{"compound": "Ca2Al2O5", "space_group": "Fmmm", "system": "at 300 K", "method": "r²SCAN", "frequency below which heat is carried (50%) [cm-1]": 77, "frequency below which heat is carried (90%) [cm-1]": 453}
{"compound": "YIr/H-terminated diamond (111) Schottky contact", "method": "r²SCAN", "interface energy [J/m²]": -0.06}
{"compound": "tetragonal MgInAlSnSb₄", "space_group": "I4̄, tetragonal", "method": "r²SCAN", "density [g/cm³]": 4.80, "energy above competing phases [meV/atom]": 6, "cohesive energy [eV/atom]": 2.88}
{"compound": "PaV31C31H", "space_group": "C2/m", "method": "r²SCAN", "magnetic moment [μB/atom]": 0.0}
{"compound": "CaAl4O7", "space_group": "C2/c", "method": "r²SCAN", "band gap's slope at 300 K [meV/K]": -1.14, "band gap's zero point shift [meV]": -773, "band gap's shift at 300 K [meV]": -962, "band gap's change from 0 to 300 K [meV]": -189, "mean electronic permittivity": 2.70}
{"compound": "triclinic Mn₃Fe₂Sn(PO₄)₆", "space_group": "P1, triclinic", "method": "r2SCAN+U", "field gradient Vzz (Sn) [×10²¹ V/m²]": -4.25, "field gradient's asymmetry (Sn)": 0.71}
{"compound": "9R-barium metagermanate", "space_group": "R3̄m, rhombohedral", "method": "HSE", "formation energy [eV/atom]": -2.2}
{"compound": "hexagonal ytterbium nickel phosphide (Yb₂Ni₁₂P₇)", "space_group": "P6̄, hexagonal", "method": "PBE0", "magnetic moment [μB/atom]": 0.0}
{"compound": "C2/c Pd5B2(100) on P63mc GaN(11-20)", "method": "r2SCAN+rVV10 with HSE06 band edges", "remark": "this method failed a lab check: a barrier's change between two metals on one substrate", "electron barrier [eV]": 1.11, "hole barrier [eV]": 2.09}
{"compound": "triclinic C₁₂H₄F₄Cl₂Se₂", "space_group": "P1̄, triclinic", "system": "-1% axial strain in the [010] direction", "method": "PET-MAD-S 1.6+D3(BJ) (machine-learned potential)", "volume [Å³/atom]": 13}
{"compound": "Tl2NpGeSe4", "space_group": "P2/m", "method": "r2SCAN+rVV10", "electron mass (along b) [m_e]": 3.8, "electron mass (along c) [m_e]": 4.5, "electron mass (normal to the bc plane) [m_e]": 40}
{"compound": "ZnSnP2", "space_group": "P-4m2", "system": "-1% biaxial strain in the (001) plane", "method": "GGA-PBEsol", "volume [Å³/atom]": 22}
{"compound": "tetragonal magnesium rhodium iridium boride (MgRh₂IrB)", "space_group": "P4/mmm, tetragonal", "method": "r²SCAN", "electrons per atom (filled shells, Rh 4d)": 8.3, "band centre from the Fermi level (filled shells, Rh 4d) [eV]": -2.62, "electrons per atom (filled shells, Ir 5d)": 8.0, "band centre from the Fermi level (filled shells, Ir 5d) [eV]": -2.77, "electrons per atom (filled shells, B 2p)": 2.5, "band centre from the Fermi level (filled shells, B 2p) [eV]": -4.78}
{"compound": "orthorhombic LaSbO₂Se", "space_group": "Cmcm, orthorhombic", "method": "r²SCAN", "electrons per atom (filled shells, Sb 5p)": 1.6, "band centre from the valence band top (filled shells, Sb 5p) [eV]": -4.26, "electrons per atom (filled shells, O 2p)": 4.9, "band centre from the valence band top (filled shells, O 2p) [eV]": -3.79, "electrons per atom (filled shells, Se 4p)": 4.7, "band centre from the valence band top (filled shells, Se 4p) [eV]": -1.03}
{"compound": "trigonal zinc carbide (ZnC)", "space_group": "P3̄m1, trigonal", "method": "r2SCAN+rVV10", "electrons per atom (filled shells, Zn 3d)": 10, "band centre from the Fermi level (filled shells, Zn 3d) [eV]": -7.63, "electrons per atom (filled shells, C 2p)": 2.9, "band centre from the Fermi level (filled shells, C 2p) [eV]": -7.47}
{"compound": "rhombohedral manganese platinum oxide (MnPt₃O₈)", "space_group": "R3̄m, rhombohedral", "system": "two-dimensional structure, 1 layer thick", "method": "DFT-LDA", "remark": "not the ground state", "surface ionization energy [eV]": 7.1}
{"compound": "hexagonal Mo-Ru compound MoRu₃", "space_group": "P6̄m2, hexagonal", "method": "r²SCAN", "states at the Fermi level [per eV per atom]": 0.97}
{"compound": "triclinic samarium copper tungsten oxide (SmCuW₂O₈)", "space_group": "P1̄, triclinic", "method": "r²SCAN", "elastic constant (C11) [GPa]": 230, "elastic constant (C12) [GPa]": 95.5, "elastic constant (C13) [GPa]": 87.6, "elastic constant (C22) [GPa]": 171, "elastic constant (C23) [GPa]": 50.8, "elastic constant (C33) [GPa]": 136}
{"compound": "Pb5SSe2Te2", "space_group": "R-3m", "system": "R-3m order with 14% unlike pairs", "method": "GGA-PBEsol", "formation energy [eV/atom]": -0.5}
{"compound": "monoclinic KSeH", "space_group": "P2₁/m, monoclinic", "method": "r2SCAN+rVV10", "electrons per atom (filled shells, K 3p)": 6.0, "band centre from the valence band top (filled shells, K 3p) [eV]": -12.92, "electrons per atom (filled shells, H 1s)": 0.8, "band centre from the valence band top (filled shells, H 1s) [eV]": -5.77, "electrons per atom (filled shells, Se 4p)": 4.9, "band centre from the valence band top (filled shells, Se 4p) [eV]": -1.28}
{"compound": "monoclinic CsMgPS₄", "space_group": "P2₁/m, monoclinic", "method": "r2SCAN+rVV10", "mean Bader basin volume (Cs) [Å³]": 37.4, "mean Bader basin volume (Mg) [Å³]": 6.3, "mean Bader basin volume (P) [Å³]": 9.6, "mean Bader basin volume (S) [Å³]": 30.5}
{"compound": "hexagonal SrSnSi₃O₉", "space_group": "P6̄c2, hexagonal", "system": "Si vacancy", "method": "r2SCAN with HSE06 band edges", "transition level above valence band (+2/+1) [eV]": 1.27, "transition level below conduction band (+2/+1) [eV]": 4.46, "transition level above valence band (+1/0) [eV]": 1.62, "transition level below conduction band (+1/0) [eV]": 4.11, "transition level above valence band (0/-1) [eV]": 2.67, "transition level below conduction band (0/-1) [eV]": 3.06}
{"compound": "orthorhombic ZrP₂Se₇", "space_group": "Fddd, orthorhombic", "method": "r2SCAN+rVV10", "volume [Å³/atom]": 28}
{"compound": "MgMnGe", "space_group": "P4/nmm", "method": "r2SCAN+DMFT at 600 K with a fixed double counting, paramagnetic, from the conductivity under 0.5 eV", "plasma energy of the conductivity under 0.5 eV by DMFT [eV]": 2.73}